## Cu₂PbSnS₅ (P3m1, no. 156)
LDA results
conventional cell volume (Z = 1): 163.1 Å³

## Lu6Nb2C7 (Fm-3m)
r2SCAN results
unit cell volume (60 atoms): 849.6 Å³

## Sc₂Ti₂O₇ (C2/m, no. 12)
MACE-MPA-0 (machine-learned potential) results
unit-cell volume (Z = 2): 297.4 Å³
volume per atom: 13.52 Å³

## L12-ordered Fe₃Pt
PET-OMat-S (machine-learned potential) results
unit cell volume (Z = 1): 52.24 Å³

## Ca₂AuBi (P2₁/m, no. 11)
r2SCAN results
unit-cell volume: 228.3 Å³
number of formula units Z: 2

## CaZnSi (P6₃/mmc, no. 194)
r2SCAN+rVV10 results
unit cell volume: 124.8 Å³
number of formula units Z: 2

## PrBiS₂Cl₂ (P4mm, no. 99)
SevenNet-0+D3(BJ) (machine-learned potential) results
unit cell volume (6 atoms): 138.7 Å³
volume per atom: 23.12 Å³

## antiperovskite Sr₃NSb
LAK results
cell volume V: 143.5 Å³
number of atoms in the cell: 5

## ZrNiSi₄ (P2/c, no. 13)
MACE-MPA-0 (machine-learned potential) results
volume of the conventional unit cell (Z = 2): 184.0 Å³
volume per atom: 15.33 Å³

## LiCuSi2 (Cmcm)
MACE-MPA-0 (machine-learned potential) results
unit cell volume: 250.8 Å³
number of formula units Z: 4
volume per atom: 15.68 Å³

## L12 LuAl₃
r2SCAN results
unit cell volume (4 atoms): 71.92 Å³

## Sc₄AlGaN₆ (C2/m, no. 12)
r2SCAN+D3(BJ) results
volume of the conventional unit cell (24 atoms): 251.5 Å³
volume per atom: 10.48 Å³

## CaYHf₈C₃N₇ (R3m, no. 160)
r2SCAN results
unit cell volume (hexagonal axes): 742.8 Å³
number of atoms in the cell: 60

## HgPb₄S₃Se₂ (I4/mmm, no. 139)
PET-OMat-S (machine-learned potential) results
volume of the unit cell: 554.3 Å³
number of atoms in the cell: 20

## ZnWO4 (P2/c)
optB88-vdW results
conventional cell volume (12 atoms): 134.4 Å³

## SrCa₂O₃ (Immm, no. 71)
r2SCAN+D4 results
unit cell volume (Z = 2): 188.3 Å³
volume per atom: 15.69 Å³

## Al₂PAs (P4/mmm, no. 123)
GFN1-xTB (tight binding) results
unit cell volume: 66.98 Å³
number of formula units Z: 1

## InAlS₂ (C2, no. 5)
r2SCAN results
remark: doubtful: this method may have relaxed the cell to another structure than the given one
unit cell volume: 423.8 Å³
number of formula units Z: 4

## Fe₂SnSi (P-6m2, no. 187)
PET-OMat-S (machine-learned potential) results
unit cell volume: 184.8 Å³
number of formula units Z: 3

## RbGaPo₂ (I4/mcm, no. 140)
HSE06 results
unit-cell volume: 603.4 Å³
number of formula units Z: 4

## GaB₂N₂As (Cm, no. 8)
PET-MAD-S 1.6+D3(BJ) (machine-learned potential) results
conventional cell volume (12 atoms): 119.2 Å³

## Bi₂Co₄O₉ (Pbam, no. 55)
r2SCAN+U results
cell volume (Z = 2): 370.5 Å³

## silver antimony disulfide (P4mm, no. 99)
MACE-MPA-0 (machine-learned potential) results
unit cell volume: 93.53 Å³
number of atoms in the cell: 4

## Li2PbGa (P4/mmm)
PBE results
unit cell volume (4 atoms): 77.79 Å³

## InGaAl2N4 (P-42m)
PET-OMAD-S (machine-learned potential) results
unit-cell volume: 94.83 Å³
number of atoms in the cell: 8

## Ca₃Pt₂Zn₂P₄ (P-3m1, no. 164)
r2SCAN results
unit cell volume: 215.2 Å³
number of atoms in the cell: 11
volume per atom: 19.56 Å³

## MgHf3N (Pm-3m)
PET-OMat-S (machine-learned potential) results
volume of the conventional unit cell (Z = 1): 89.00 Å³

## Cs2SrP2O6 (R-3m)
r2SCAN results
unit cell volume (hexagonal axes, 33 atoms): 582.4 Å³
volume per atom: 17.65 Å³

## beryllium carbonate (C222₁, no. 20)
r2SCAN0 results
volume of the unit cell (Z = 4): 188.2 Å³

## CsCrUO₆(OH)·H₂O (P2₁/c, no. 14)
r2SCAN results
unit cell volume (Z = 4): 857.9 Å³

## Zn2AlBiO6 (R3)
PBEsol results
unit cell volume (hexagonal axes): 322.3 Å³
number of formula units Z: 3

## TaWS₄ (P-6m2, no. 187)
r2SCAN+rVV10 results
cell volume (6 atoms): 112.9 Å³